Calculated properties

We ran r2SCAN+rVV10 on a Zn(0001)/SrHfO3(001) stack and found that its spacing is 2.42 Å.

We ran r2SCAN+rVV10 on a Sc(0001)/BeO(10−10) stack and found that its spacing is 2.21 Å.

We ran r2SCAN+rVV10 on an Al(111)/SnO2(101) stack and found that its spacing is 0.79 Å.

We ran r2SCAN+rVV10 on a Rh(111)/CuAlO2(01−12) stack and found that its spacing is 2.04 Å.

When a Fe(110)/bixbyite-type In2O3(110) stack is calculated with r2SCAN+rVV10, the spacing is 1.28 Å.

When a Pt(001)/CaO(001) stack is calculated with r2SCAN+rVV10, the spacing is 2.44 Å.

We ran r2SCAN+rVV10 on Cu(111) on HfSiO4(101) (zircon structure) and found that its spacing is 2.29 Å.